{"formula": "SrAl2S4", "sg": "Cccm", "xc": "the RPA on formation and cohesion (on r2SCAN's orbitals)", "E_coh (RPA) [eV/atom]": 4.46, "formation energy E_f at the RPA level [eV/atom]": -1.76}
{"formula": "C10H7N3", "sg": "No. 2", "case": "+2.4% biaxial strain in the (010) plane", "xc": "rSCAN", "calculated lowest direct band-gap energy E_dir [eV]": 2.461}